PbZr₄C₂Se (P-6m2) | DFT-r2SCAN | unit-cell volume: 140.9 Å³ | number of formula units Z: 1 | volume per atom: 17.61 Å³
TaKCsBr₄I₂ (I-4m2) | vdW-DF2 | unit-cell volume: 695.0 Å³ | number of formula units Z: 2
YKTe₂ (R-3m) | DFT-r2SCAN | unit-cell volume (hexagonal axes, 12 atoms): 428.4 Å³
SrMgAu2In2 (P-3m1) | SevenNet-0 (machine-learned potential) | unit-cell volume: 148.6 Å³ | number of formula units Z: 1 | volume per atom: 24.77 Å³
zinc-blende AlP (F-43m) | r²SCAN+rVV10 | unit-cell volume: 163.7 Å³ | number of formula units Z: 4
Ga₃InPSb₃ (R3m) | DFT-HSE06 | unit-cell volume (hexagonal axes): 672.2 Å³ | number of formula units Z: 3
RhPt3 (P4/mmm) | DFT-r2SCAN | unit-cell volume (4 atoms): 59.80 Å³ | volume per atom: 14.95 Å³
Bi₄PbSi₅O₁₈ (Pm) | DFT-r2SCAN | unit-cell volume: 406.6 Å³ | number of formula units Z: 1